Simulation summary

When Cd₂LuPt intermetallic (space group Cmcm, orthorhombic) is calculated with GGA-PBEsol, the volume of the unit cell (Z = 4) is 329.5 Å³.
When the hafnium niobium zirconium sulfide HfNbZr₂S₈ (space group C222, orthorhombic) is calculated with GGA-PBEsol, the volume of the unit cell is 510.0 Å³, the number of formula units Z is 2 and the volume per atom is 21.25 Å³.
We ran LDA on the zinc cadmium arsenide ZnCdAs₄ (space group P2/m, monoclinic) and found that its unit cell volume (6 atoms) is 116.5 Å³.
We ran r²SCAN on Ni₂AgAl₃ intermetallic (space group P3m1, trigonal) and found that its unit cell volume (6 atoms) is 82.74 Å³.
We ran r²SCAN on lead tetraborate (space group Pmn2₁, orthorhombic) and found that its cell volume is 205.7 Å³ and its number of formula units Z is 2.
We ran r²SCAN on Sn2SbAs5 (space group Fmm2) and found that its unit cell volume is 778.4 Å³ and its number of formula units Z is 4.
When the magnesium tin titanium oxide Mg₂SnTiO₆ (space group P4/mmm, tetragonal) is calculated with MACE-MPA-0 (machine-learned potential), the unit cell volume is 122.1 Å³ and the number of formula units Z is 1.
When the indium gallium selenide InGaSe₃ (space group R3c, rhombohedral) is calculated with revPBE, the cell volume (hexagonal axes, Z = 6) is 771.2 Å³ and the volume per atom is 25.71 Å³.
When AlAs₂Ga₄Sb₃ (space group Imm2, orthorhombic) is calculated with HSEsol, the volume of the conventional unit cell is 515.6 Å³ and the number of formula units Z is 2.
When Mg₂Zr₂Zn intermetallic (space group I4/mmm, tetragonal) is calculated with r²SCAN, the cell volume V is 205.9 Å³, the number of atoms in the cell is 10 and the volume per atom is 20.59 Å³.
When Hf₃TiZn intermetallic (space group Cmcm, orthorhombic) is calculated with r²SCAN, the unit-cell volume (20 atoms) is 393.8 Å³ and the volume per atom is 19.69 Å³.
When Th3S3H3IBr2 (space group Cm) is calculated with HSE06+D3(BJ), the cell volume (Z = 2) is 541.2 Å³.
We ran GGA-PBE on CrB-type AlHf (space group Cmcm, orthorhombic) and found that its volume of the unit cell (8 atoms) is 152.3 Å³.
We ran HSE06 on the lanthanum aluminum selenide La₂Al₂Se (space group R3̄m, rhombohedral) and found that its unit cell volume (hexagonal axes) is 399.5 Å³, its number of atoms in the cell is 15 and its volume per atom is 26.63 Å³.
When B₉O (space group Cmcm, orthorhombic) is calculated with r²SCAN, the unit cell volume (Z = 16) is 1173 Å³.
We ran GGA-PBEsol on Fe2CoNiB4 (space group Amm2) and found that its unit cell volume is 123.0 Å³ and its number of atoms in the cell is 16.
We ran r²SCAN on Br₃I₂NbRb₂Se (space group Fmm2, orthorhombic) and found that its unit cell volume (Z = 4) is 1312 Å³.
We ran PET-OMat-S (machine-learned potential) on the dysprosium copper phosphide DyCuP₂ (space group I4̄m2, tetragonal) and found that its cell volume (8 atoms) is 141.5 Å³.
We ran r²SCAN on perovskite GaO₃Y (space group Pnma, orthorhombic) and found that its cell volume V (20 atoms) is 219.6 Å³ and its volume per atom is 10.98 Å³.
When TiTaWCo intermetallic (space group F4̄3m, cubic) is calculated with GGA-PBEsol, the volume of the conventional unit cell is 234.7 Å³, the number of atoms in the cell is 16 and the volume per atom is 14.67 Å³.
When aluminium monotelluride (space group P3̄m1, trigonal) is calculated with rVV10, the unit-cell volume (Z = 2) is 129.0 Å³.
When zirconium(IV) silicate (space group F4̄3m, cubic) is calculated with MACE-MPA-0+D3(BJ) (machine-learned potential), the cell volume V (Z = 4) is 575.5 Å³.
We ran r2SCAN+rVV10 on the potassium thallium calcium chloride KTl₂CaCl₅ (space group Cmc2₁, orthorhombic) and found that its unit cell volume (Z = 4) is 1112 Å³ and its volume per atom is 30.89 Å³.
When the potassium titanium arsenide K₂TiAs₂ (space group Ibam, orthorhombic) is calculated with r²SCAN, the conventional cell volume is 627.8 Å³ and the number of atoms in the cell is 20.
We ran SevenNet-l3i5 (machine-learned potential) on K2NaHfOF5 (space group I4mm) and found that its conventional cell volume (20 atoms) is 331.3 Å³.
When As₄B₄InP (space group I4̄, tetragonal) is calculated with r²SCAN, the volume of the conventional unit cell is 310.2 Å³, the number of formula units Z is 2 and the volume per atom is 15.51 Å³.
We ran LDA on Hf3SnO8 (space group Pmm2) and found that its unit-cell volume (Z = 1) is 128.7 Å³.
We ran r2SCAN+D3(BJ)-ATM on the francium lutetium indium iodide Fr₂LuInI₆ (space group Fm3̄m, cubic) and found that its unit cell volume is 1944 Å³, its number of atoms in the cell is 40 and its volume per atom is 48.60 Å³.
We ran optPBE-vdW on the lithium silver germanide LiAgGe₂ (space group P6̄m2, hexagonal) and found that its unit cell volume (4 atoms) is 135.1 Å³.
When BAlN2 (space group Pmn21) is calculated with GGA-PBEsol, the volume of the conventional unit cell is 64.00 Å³ and the number of atoms in the cell is 8.
We ran MACE-MPA-0 (a learned potential that was trained on PBE), at its own relaxed structure and not DFT's on hexagonal lanthanum tribromide and found that its volume of the conventional unit cell (8 atoms) is 259.0 Å³ and its volume per atom is 32.38 Å³.
We ran r²SCAN on the palladium cadmium silicide Pd₂CdSi (space group Cmcm, orthorhombic) and found that its unit-cell volume (Z = 4) is 253.4 Å³.